Calculated properties

BaAu2SnSeS3 in #1, electron transport
functional: r²SCAN+SOC
remark: The undoped crystal's own electrons and holes change the coefficient by 10 μV/K or more up to 10¹⁸ per cm³ at 900 K, and the second set's often at heavier doping and lower temperature too. Those values hang on the gap, and on giving electrons and holes the same relaxation time. r2SCAN usually makes a gap too narrow. HSE06 gives these bands a gap of 1.42 eV
Seebeck coefficient at 900 K (doping 1e+18 per cm³): -543 μV/K
Seebeck coefficient at 900 K (doping 1e+19 per cm³): -374 μV/K
Seebeck coefficient at 900 K (doping 1e+20 per cm³): -201 μV/K
Seebeck coefficient at 900 K (doping 1e+21 per cm³): -91 μV/K

RhPdO2 in R-3m, -3% uniaxial strain along [11-20]
functional: r2SCAN meta-GGA
lowest optical phonon at the zone centre (negative if imaginary): 141.6 cm⁻¹

Cu3Al intermetallic in #139
functional: r2SCAN meta-GGA
density: 7.50 g/cm³
energy above competing phases: 2 meV/atom
cohesive energy: 4.02 eV/atom
states at Fermi level: 0.31 per eV per atom

BaCuAsSe3 in #11
functional: r²SCAN+rVV10
mean Bader basin volume (Ba): 27.0 Å³
mean Bader basin volume (Cu): 13.5 Å³
mean Bader basin volume (As): 17.2 Å³
mean Bader basin volume (Se): 30.4 Å³

strontium nickel oxide Sr3Ni2O5 in #71
functional: r²SCAN+U
volume: 13.6 Å³/atom

SrAg2F6 in P21/m
functional: r2SCAN meta-GGA
shear modulus: 22.4 GPa
Young's modulus: 57.4 GPa
Poisson ratio: 0.28
density: 5.19 g/cm³
hydrostatic bulk modulus: 42.9 GPa
universal anisotropy index: 0.30

Y4Sc3 intermetallic in #148
functional: r2SCAN meta-GGA
net magnetic moment: 0.28 μB/atom

SrZn(SO4)2 in #148
functional: r²SCAN shifted to the HSE06 gap
onset of direct absorption at 1 per μm: 8.20 eV
calculated onset above band gap: 0.80 eV
onset of direct absorption at 10 per μm: 8.42 eV
direct absorption at 589 nm: 0.00 per μm
efficiency of an ideal solar cell 0.5 μm thick by direct absorption: 0.0 %

K4AgPu3O12 in Im-3m
functional: r2SCAN meta-GGA
energy above hull: 0.0 meV/atom
cohesive energy: 4.84 eV/atom
density: 6.34 g/cm³
formation energy with spin-orbit coupling: -2.410 eV/atom

LuSc3Ir4 intermetallic in #229
functional: r2SCAN meta-GGA
resistivity at 300 K of a square wire 8 nm wide in r2SCAN: 25.8 μΩ cm

potassium tin sulfide K2SnS3 in #2
functional: r²SCAN+rVV10
energy above hull: 0.0 meV/atom
cohesive energy: 3.53 eV/atom
density: 2.78 g/cm³
formation energy with spin-orbit coupling: -1.101 eV/atom

gold silicide AuSi2 in #61
functional: BEEF-vdW
calculated band gap: 0.00 eV

Cd4Be3Si3O12S in #218, T = 300 K
functional: r2SCAN meta-GGA
frequency below which heat is carried (50%): 41 cm-1
frequency below which heat is carried (90%): 131 cm-1

francium magnesium vanadium fluoride FrMgVF6 in #74
functional: r²SCAN+U
mean field temperature: 5.6 K
Curie Weiss temperature: -5.6 K
magnon bandwidth: 1.5 meV
fastest magnon speed: 0.82 km/s
slowest magnon speed: 0.09 km/s

YbCdTiSbO7 in #74
functional: r2SCAN meta-GGA
field gradient Vzz (Cd): -14.1 ×10²¹ V/m²
field gradient's asymmetry (Cd): 0.43
field gradient Vzz (Ti): -3.58 ×10²¹ V/m²
field gradient's asymmetry (Ti): 0.84
quadrupole coupling size (Ti): 21.4 MHz
highest NQR line (Ti): 4.24 MHz

α-GaTe, T = 300 K
functional: r²SCAN+rVV10
frequency below which heat is carried (50%): 34 cm-1
frequency below which heat is carried (90%): 74 cm-1

ordered Zr0.5Ti0.5Sb0.5As0.5 in #164
functional: r2SCAN meta-GGA
states at the Fermi level: 0.36 per eV per atom

bismuth zinc aluminum sulfide BiZnAlS4 in #126
functional: r²SCAN+rVV10
density: 4.78 g/cm³
energy above competing phases: 132 meV/atom
cohesive energy: 3.68 eV/atom

CaGe4O9 in C2
functional: r2SCAN meta-GGA
mean phonon frequency (Ca): 177 cm-1
mean phonon frequency (Ge): 294 cm-1
mean phonon frequency (O): 494 cm-1

PdNiIn3 in P-3m1
functional: MACE-MPA-0 (machine-learned potential)
formation energy: -0.31 eV/atom

Cu9Al27As17NSe18 (001) surface in #25
functional: r2SCAN meta-GGA
surface energy: 0.50 J/m2

Fr3Ru2O8 in R-3m
functional: HSE06 hybrid DFT
calculated gap of one spin: 4.01 eV

KCdI2Br in #11
functional: r²SCAN+rVV10
mean Bader charge (K): 0.84 e
mean Bader charge (Cd): 0.95 e
mean Bader charge (I): -0.55 e
mean Bader charge (Br): -0.70 e

Y2GaGe in Amm2
functional: DFT (PBEsol)
lowest optical phonon at the zone centre (negative if imaginary): 98.70 cm⁻¹
electron-phonon coupling constant λ: 0.316
electrons' mean free path at 300 K: 5.348 nm

magnesium hafnium titanium nitride Mg3HfTi2N6 in #12, valence-band holes
functional: HSE06+SOC
highest power factor over relaxation time (with a coefficient of at least 100 microvolt per K, 300 K): 8.1 ×10¹⁰ W/(m K² s)

monolayer CH stacked on monolayer Mo0.5W0.5S2
functional: r²SCAN+rVV10
binding energy: 15.6 meV/Å²
spacing: 2.77 Å
interface dipole: -0.0820 eV

ZnSnAsP in #24, As vacancy, in the growth regime where the defect forms most readily
functional: r²SCAN with HSE06 band edges
remark: further charges may be stable
formation energy with Fermi level at valence band top (charge 0): 1.23 eV
formation energy with Fermi level at valence band top (charge -1): 1.91 eV

ThMnPo3 in #63
functional: HSE06 hybrid DFT
calculated band gap: 0.45 eV

2H-SnS2 in P-3m1
functional: DFT (PBEsol)
formation energy: -0.42 eV/atom
measured: formation enthalpy -153.6 kJ/mol, or -0.5307 eV/atom (hexagonal, 298.15 K)

Rb3U3VS8 in R-3m
functional: r²SCAN+rVV10
mean Bader charge (Rb): 0.81 e
mean Bader charge (U): 2.03 e
mean Bader charge (V): 1.38 e
mean Bader charge (S): -1.24 e

Cs2Ge4O7 in #164
functional: r2SCAN meta-GGA
energy above hull: 0.0 meV/atom
cohesive energy: 4.59 eV/atom
density: 4.55 g/cm³

GdRu2Al10 intermetallic in #63
functional: r2SCAN meta-GGA
elastic constant (C11): 239 GPa
elastic constant (C12): 59.7 GPa
elastic constant (C13): 66.0 GPa
elastic constant (C22): 267 GPa
elastic constant (C23): 60.6 GPa
elastic constant (C33): 229 GPa